Simulation summary

r2SCAN with HSE06 band edges gives hydrogen at an interstitial site in Zn$_{3}$Mo$_{2}$O$_{9}$ (P2$_{1}$/m) (in the growth limit that most favours this defect) a formation energy (E$_{F}$ = E$_{g}$/2) of 0.58 eV.

r2SCAN+rVV10 with HSE06 band edges predicts that indium at the tin position in CaSn$_{2}$F$_{6}$ (P$\bar{1}$) (2i, frac. coords. 0.49 0.24 0.13, growth conditions minimizing the defect's E$_{form}$) has a formation energy (E$_{F}$ = E$_{g}$/2) of 0.75 eV.

r2SCAN with HSE06 band edges gives nitrogen at the germanium position in ordered CaMgGe$_{0.5}$Si$_{0.5}$ (P4mm) (in the growth limit that most favours this defect) a formation energy (E$_{F}$ = E$_{g}$/2) of 1.66 eV.

r2SCAN+rVV10 with HSE06 band edges gives nitrogen at the selenium position in KAuSe (Cmcm) (in the growth limit that most favours this defect) a formation energy (E$_{F}$ = E$_{g}$/2) of 3.71 eV.

r2SCAN with HSE06 band edges predicts that antimony at the germanium position in ordered ZnGe$_{0.5}$Si$_{0.5}$N$_{2}$ (I$\bar{4}$) (Δμ from equilibrium with the host's decomposition products) has a formation energy (E$_{F}$ = E$_{g}$/2) of 2.26 eV.

r2SCAN with HSE06 band edges predicts that iron at the zinc position in 4H-zinc sulfide (P6$_{3}$mc) (2a site at x = 0, y = 0, z = 0, growth conditions giving the lowest defect formation energy) has a formation energy (E$_{F}$ = E$_{g}$/2) of 0.26 eV.

r2SCAN with HSE06 band edges gives hydrogen at an interstitial site in Ag$_{3}$Sn$_{2}$Ge$_{3}$P$_{6}$ (I$\bar{4}$3m) (in the growth limit that most favours this defect) a formation energy (E$_{F}$ = E$_{g}$/2) of 1.74 eV.

r2SCAN with HSE06 band edges predicts that a fluorine self-interstitial in zinc hexafluorostannate (R$\bar{3}$) (in the growth limit that most favours this defect) has a formation energy (E$_{F}$ = E$_{g}$/2) of 1.54 eV.

r2SCAN with HSE06 band edges predicts that Sb vacancy in RhSbP (P21/c) (in the growth that favours it most) (remark: further charges may be stable) has a formation energy (E$_{F}$ = E$_{g}$/2) of 2.94 eV.

r2SCAN with HSE06 band edges gives an oxygen self-interstitial in orthorhombic Y$_{2}$TiO$_{5}$ (Pnma) (in the growth limit that most favours this defect) (remark: further charges may be stable) a formation energy (E$_{F}$ = E$_{g}$/2) of 1.34 eV.

r2SCAN with HSE06 band edges gives dysprosium at the copper position in MgCuAs (P4/nmm) (in the growth limit that most favours this defect) (remark: further charges may be stable) a formation energy (E$_{F}$ = E$_{g}$/2) of 4.14 eV.

r2SCAN with HSE06 band edges predicts that interstitial Cu in Cu3SbS4 (Pmn21) (in the growth that favours it most) (remark: further charges may be stable) has a formation energy (E$_{F}$ = E$_{g}$/2) of 2.66 eV.

r2SCAN with HSE06 band edges predicts that Mg on Sc's site in Sr2BiScO6 (P21/c) (in the growth that favours it most) (remark: further charges may be stable) has a formation energy (E$_{F}$ = E$_{g}$/2) of 0.45 eV.

r2SCAN+rVV10 with HSE06 band edges gives aluminum at the antimony position in orthorhombic antimony selenide (4c position, (x, y, z) = (0.25, 0.25, 0.44), growth chemical potentials minimizing the defect's E$_{form}$) (remark: further charges may be stable; The perfect crystal gains by a distortion that a defect or a carrier set off in another calculation, so it is probably unstable at 0 K, and these numbers are for the undistorted form) a formation energy (E$_{F}$ = E$_{g}$/2) of 1.01 eV.

r2SCAN with HSE06 band edges gives calcium at the lithium position in rock-salt lithium hydride (in the growth limit that most favours this defect) (remark: further charges may be stable) a formation energy (E$_{F}$ = E$_{g}$/2) of 0.42 eV.

r2SCAN+rVV10 with HSE06 band edges gives a sulfur-on-phosphorus antisite in HgIn$_{4}$P$_{4}$S (R3m) (3a site at x = 0, y = 0, z = 0.05, growth conditions giving the lowest defect formation energy) a formation energy (E$_{F}$ = E$_{g}$/2) of -0.08 eV.

r2SCAN+rVV10 with HSE06 band edges predicts that a zinc vacancy in ordered Cd$_{0.5}$Zn$_{0.5}$Se (Cm) (2a site at x = 0.49, y = 0, z = 0.48, growth conditions giving the lowest defect formation energy) (remark: further charges may be stable) has a formation energy (E$_{F}$ = E$_{g}$/2) of 1.40 eV.

r2SCAN+rVV10 with HSE06 band edges predicts that Ca vacancy in Ca2Sb2S5 (P21/c) (site 4e at 0.33 0.23 0.17, in the growth that favours it most) has a formation energy (E$_{F}$ = E$_{g}$/2) of 0.47 eV.

r2SCAN with HSE06 band edges gives an oxygen vacancy in strontium gallate (P2$_{1}$/c) (Wyckoff position 4e (0.23, 0.75, 0.29), at the chemical potential limit most favorable to the defect) (remark: further charges may be stable) a formation energy (E$_{F}$ = E$_{g}$/2) of 0.27 eV.

r2SCAN+rVV10 with HSE06 band edges predicts that a hydrogen vacancy in C$_{21}$H$_{14}$BrClN$_{2}$ (P$\bar{1}$) (Wyckoff position 2i (0.3, 0.9, 0.09), chemical potentials set by the decomposition products) (remark: further charges may be stable) has a formation energy (E$_{F}$ = E$_{g}$/2) of 2.31 eV.

r2SCAN with HSE06 band edges predicts that oxygen at the fluorine position in zinc hexafluorotitanate (R$\bar{3}$) (in the growth limit that most favours this defect) has a formation energy (E$_{F}$ = E$_{g}$/2) of 1.97 eV.

r2SCAN with HSE06 band edges predicts that a sulfur vacancy in sinnerite (Cu$_{6}$As$_{4}$S$_{9}$) (1a site at x = 0.25, y = 0.49, z = 1.01, growth conditions giving the lowest defect formation energy) (remark: further charges may be stable) has a formation energy (E$_{F}$ = E$_{g}$/2) of 1.13 eV.

r2SCAN with HSE06 band edges gives an indium vacancy in ordered AgIn$_{0.5}$Ga$_{0.5}$O$_{2}$ (P$\bar{3}$m1) (Δμ from equilibrium with the host's decomposition products) (remark: further charges may be stable) a formation energy (E$_{F}$ = E$_{g}$/2) of 4.61 eV.

r2SCAN with HSE06 band edges predicts that nitrogen at the oxygen position in tritin tetroxide (P4$_{2}$/mbc) (Wyckoff position 8h (0.1, 0.62, 0), at the chemical potential limit most favourable to the defect) (remark: further charges may be stable) has a formation energy (E$_{F}$ = E$_{g}$/2) of 1.41 eV.

r2SCAN with HSE06 band edges predicts that an arsenic-on-copper antisite in aktashite (Cu$_{6}$Hg$_{3}$As$_{4}$S$_{12}$) (9b site (0.03, 0.6, 0), under growth conditions most favorable to the defect) (remark: further charges may be stable) has a formation energy (E$_{F}$ = E$_{g}$/2) of 1.80 eV.

r2SCAN with HSE06 band edges predicts that an yttrium-on-strontium antisite in strontium yttrium oxide (Fd$\bar{3}$m) (in the growth limit that most favours this defect) (remark: further charges may be stable) has a formation energy (E$_{F}$ = E$_{g}$/2) of -1.23 eV.

r2SCAN with HSE06 band edges gives a copper vacancy in KBi$_{2}$CuS$_{4}$ (Cmc2$_{1}$) (in the growth limit that most favours this defect) (remark: further charges may be stable) a formation energy (E$_{F}$ = E$_{g}$/2) of 0.34 eV.

r2SCAN with HSE06 band edges gives Al vacancy in GaAlP2 (P-4m2) (in the growth that favours it most) (remark: further charges may be stable) a formation energy (E$_{F}$ = E$_{g}$/2) of 3.51 eV.

r2SCAN with HSE06 band edges predicts that carbon at the nitrogen position in sinoite (disilicon dinitride oxide) (in the growth limit that most favours this defect) has a formation energy (E$_{F}$ = E$_{g}$/2) of 1.38 eV.

r2SCAN with HSE06 band edges gives a fluorine vacancy in K$_{5}$Y$_{2}$Si$_{4}$O$_{13}$F (P2$_{1}$/m) (in the growth limit that most favours this defect) (remark: further charges may be stable) a formation energy (E$_{F}$ = E$_{g}$/2) of 0.65 eV.

r2SCAN with HSE06 band edges gives S on P's site in hexagonal Li3P (P63/mmc) (in the growth that favours it most) a formation energy (E$_{F}$ = E$_{g}$/2) of -0.30 eV.

r2SCAN+rVV10 with HSE06 band edges gives a sulfur vacancy in Ag$_{2}$CdSnSeS$_{3}$ (Cm) (4b site (0.37, 0.26, 0.24), under growth conditions most favorable to the defect) (remark: further charges may be stable) a formation energy (E$_{F}$ = E$_{g}$/2) of 1.62 eV.